First-principles data

compound  space group  case  method  remark  result
uklonskovite (NaMg(SO4)F·2H2O)  -  hole carriers  r²SCAN with spin–orbit coupling  The holes are so heavy that they may hop rather than move in bands, which the calculation assumes  thermopower S with 1e+18 carriers/cm³ at 900 K 830 μV/K; thermopower S with 1e+19 carriers/cm³ at 900 K 631 μV/K; thermopower S with 1e+20 carriers/cm³ at 900 K 432 μV/K; thermopower S with 1e+21 carriers/cm³ at 900 K 233 μV/K
silver metaborate (AgBO2)  #122  hole carriers  HSE06 with spin–orbit coupling  -  thermopower S with 1e+18 carriers/cm³ at 900 K 896 μV/K; thermopower S with 1e+19 carriers/cm³ at 900 K 697 μV/K; thermopower S with 1e+20 carriers/cm³ at 900 K 499 μV/K; thermopower S with 1e+21 carriers/cm³ at 900 K 303 μV/K
La3SbS6  Cmc21  holes  HSE06 with spin–orbit coupling  -  thermopower S with 1e+18 carriers/cm³ at 900 K 735 μV/K; thermopower S with 1e+19 carriers/cm³ at 900 K 537 μV/K; thermopower S with 1e+20 carriers/cm³ at 900 K 338 μV/K; thermopower S with 1e+21 carriers/cm³ at 900 K 130 μV/K
CuAlZrS4  Imma  electrons  r²SCAN with spin–orbit coupling  The undoped crystal's own electrons and holes change the coefficient by 10 μV/K or more up to 10¹⁸ per cm³ at 300 K, up to 10¹⁹ at 600 K and up to 10¹⁹ at 900 K, and the second set's often at heavier doping and lower temperature too. Those values hang on the gap, and on giving electrons and holes the same relaxation time. r2SCAN usually makes a gap too narrow. HSE06 gives these bands a gap of 0.86 eV  thermopower S with 1e+18 carriers/cm³ at 900 K -52 μV/K; thermopower S with 1e+19 carriers/cm³ at 900 K -93 μV/K; thermopower S with 1e+20 carriers/cm³ at 900 K -146 μV/K
As2Ba  #7  conduction-band electrons  HSE06 with spin–orbit coupling  -  thermopower S with 1e+18 carriers/cm³ at 900 K -319 μV/K; thermopower S with 1e+19 carriers/cm³ at 900 K -408 μV/K; thermopower S with 1e+20 carriers/cm³ at 900 K -236 μV/K; thermopower S with 1e+21 carriers/cm³ at 900 K -106 μV/K
AgKSe  #129  hole carriers  r²SCAN with spin–orbit coupling  The undoped crystal's own electrons and holes change the coefficient by 10 μV/K or more up to 10¹⁸ per cm³ at 900 K, and the second set's often at heavier doping and lower temperature too. Those values hang on the gap, and on giving electrons and holes the same relaxation time. r2SCAN usually makes a gap too narrow. HSE06 gives these bands a gap of 1.34 eV  thermopower S with 1e+18 carriers/cm³ at 900 K 480 μV/K; thermopower S with 1e+19 carriers/cm³ at 900 K 514 μV/K; thermopower S with 1e+20 carriers/cm³ at 900 K 321 μV/K; thermopower S with 1e+21 carriers/cm³ at 900 K 142 μV/K
CuSSe2SnY  #63  conduction-band electrons  r²SCAN with spin–orbit coupling  -  thermopower S with 1e+18 carriers/cm³ at 900 K -739 μV/K; thermopower S with 1e+19 carriers/cm³ at 900 K -542 μV/K; thermopower S with 1e+20 carriers/cm³ at 900 K -346 μV/K; thermopower S with 1e+21 carriers/cm³ at 900 K -158 μV/K
ordered In0.75Al0.25Sb  #215  conduction-band electrons  HSE06 with spin–orbit coupling  -  thermopower S with 1e+18 carriers/cm³ at 900 K -300 μV/K; thermopower S with 1e+19 carriers/cm³ at 900 K -192 μV/K; thermopower S with 1e+20 carriers/cm³ at 900 K -152 μV/K
Sb2S3  R-3m  holes  HSE06 with spin–orbit coupling  -  thermopower S with 1e+18 carriers/cm³ at 900 K 227 μV/K; thermopower S with 1e+19 carriers/cm³ at 900 K 504 μV/K; thermopower S with 1e+20 carriers/cm³ at 900 K 326 μV/K; thermopower S with 1e+21 carriers/cm³ at 900 K 153 μV/K
F7K3Si  #127  hole carriers  r²SCAN with spin–orbit coupling  The holes are so heavy that they may hop rather than move in bands, which the calculation assumes  thermopower S with 1e+18 carriers/cm³ at 900 K 897 μV/K; thermopower S with 1e+19 carriers/cm³ at 900 K 698 μV/K; thermopower S with 1e+20 carriers/cm³ at 900 K 500 μV/K; thermopower S with 1e+21 carriers/cm³ at 900 K 300 μV/K
F7Rb3Si  #127  conduction-band electrons  HSE06 with spin–orbit coupling  -  thermopower S with 1e+18 carriers/cm³ at 900 K -547 μV/K; thermopower S with 1e+19 carriers/cm³ at 900 K -350 μV/K; thermopower S with 1e+20 carriers/cm³ at 900 K -164 μV/K
GST (Ge2Sb2Te5)  #8  conduction-band electrons  HSE06 with spin–orbit coupling  -  thermopower S with 1e+18 carriers/cm³ at 900 K -41 μV/K; thermopower S with 1e+19 carriers/cm³ at 900 K -46 μV/K; thermopower S with 1e+20 carriers/cm³ at 900 K -80 μV/K; thermopower S with 1e+21 carriers/cm³ at 900 K -56 μV/K
calcium hexaaluminate (CaAl12O19)  #194  conduction-band electrons  r²SCAN with spin–orbit coupling  -  thermopower S with 1e+18 carriers/cm³ at 900 K -539 μV/K; thermopower S with 1e+19 carriers/cm³ at 900 K -342 μV/K; thermopower S with 1e+20 carriers/cm³ at 900 K -156 μV/K
yavapaiite-type BaGeO8P2  #12  hole carriers  r²SCAN with spin–orbit coupling  -  thermopower S with 1e+18 carriers/cm³ at 900 K 795 μV/K; thermopower S with 1e+19 carriers/cm³ at 900 K 596 μV/K; thermopower S with 1e+20 carriers/cm³ at 900 K 398 μV/K; thermopower S with 1e+21 carriers/cm³ at 900 K 200 μV/K
Ba4C2CuLiO10  #121  hole carriers  r²SCAN with spin–orbit coupling  The undoped crystal's own electrons and holes change the coefficient by 10 μV/K or more up to 10¹⁸ per cm³ at 900 K, and the second set's often at heavier doping and lower temperature too. Those values hang on the gap, and on giving electrons and holes the same relaxation time. r2SCAN usually makes a gap too narrow. HSE06 gives these bands a gap of 2.69 eV  thermopower S with 1e+18 carriers/cm³ at 900 K 717 μV/K; thermopower S with 1e+19 carriers/cm³ at 900 K 529 μV/K; thermopower S with 1e+20 carriers/cm³ at 900 K 331 μV/K; thermopower S with 1e+21 carriers/cm³ at 900 K 141 μV/K
Ge2Li4N6Sr3  #12  conduction-band electrons  r²SCAN with spin–orbit coupling  -  thermopower S with 1e+18 carriers/cm³ at 900 K -636 μV/K; thermopower S with 1e+19 carriers/cm³ at 900 K -440 μV/K; thermopower S with 1e+20 carriers/cm³ at 900 K -258 μV/K; thermopower S with 1e+21 carriers/cm³ at 900 K -102 μV/K